First-principles data

DFT (PBEsol) predicts that CoNiSi₄ (No. 166) has a unit cell volume (hexagonal axes) of 229.2 Å³ and a number of formula units Z of 3.
HSE06+D3 predicts that fct FePt has a cell volume (Z = 1) of 27.24 Å³.
PET-OMat-S (machine-learned potential) predicts that Sc₃As₂Te (No. 194) has a unit cell volume (12 atoms) of 266.3 Å³.
r2SCAN+rVV10+SOC gives orthorhombic PtSi (No. 62) a cell volume V of 119.3 Å³, a number of atoms in the cell of 8 and a volume per atom of 14.91 Å³.
r2SCAN+rVV10 predicts that CoGeTe₃ (No. 148) has a unit-cell volume (hexagonal axes, 30 atoms) of 770.4 Å³ and a volume per atom of 25.68 Å³.
MACE-MPA-0 (machine-learned potential) gives Ti₄Cd₃Hg (No. 139) a conventional cell volume of 298.2 Å³ and a number of formula units Z of 2.
DFT (PBEsol) gives SnGe₃Si₂N₈ (No. 6) a volume of the conventional unit cell of 173.1 Å³ and a number of atoms in the cell of 14.
DFT-LDA predicts that Pb₂CdSe₃ (No. 164) has a cell volume V (Z = 1) of 151.8 Å³ and a volume per atom of 25.29 Å³.